DFT results

At the r²SCAN+rVV10 level, GeNbTe (P4/nmm) shows a calculated band gap of 0.00 eV. According to HSE, orthorhombic germanium difluoride (P212121) has a calculated band gap of 5.21 eV.